Calculated properties

r2SCAN+rVV10 predicts that NpP$_2$S$_6$ [No. 84] has a spacing between the uppermost valence band and the next one of like spin of 0.08 eV.

r2SCAN+rVV10 gives Nb$_5$Ni$_4$P$_4$ [No. 87] a modulus of rigidity (G) of 122 GPa and a Young modulus of 312 GPa.